crystal  symmetry  theory  result
Hf3Al4C6  R-3m  DFT-r2SCAN  elongation of the equilibrium morphology 1; particle flatness (Wulff model) 1.541; surface area fraction of the dominant form on the equilibrium crystal shape 62 %; area-averaged γ of the equilibrium crystal shape (ECS) 1.56 J/m^2; energy of formation of a 5 nm nanocrystal -0.444 eV atom⁻¹; sphericity of the equilibrium crystal shape 0.82
Sr2FeO3F  P4/nmm  r2SCAN+U  elongation of the equilibrium morphology 1; particle flatness (Wulff model) 1.495; area-averaged γ of the equilibrium crystal shape (ECS) 0.75 J/m^2; energy of formation of a 5 nm nanocrystal -2.821 eV atom⁻¹
Zr6O  P-31m  DFT-r2SCAN  elongation of the equilibrium morphology 1; particle flatness (Wulff model) 1.02; surface area fraction of the dominant form on the equilibrium crystal shape 30 %; area-averaged γ of the equilibrium crystal shape (ECS) 1.793 J/m^2; energy of formation of a 5 nm nanocrystal -0.572 eV atom⁻¹; sphericity of the equilibrium crystal shape 0.96
CeSmSi  I4/mmm  r2SCAN+rVV10  elongation of the equilibrium morphology 1; particle flatness (Wulff model) 1.14; area-averaged γ of the equilibrium crystal shape (ECS) 1.18 J/m^2; energy of formation of a 5 nm nanocrystal -0.409 eV atom⁻¹; sphericity of the equilibrium crystal shape 0.92; contribution of {001} to the surface area of the equilibrium crystal shape (ECS) 27 %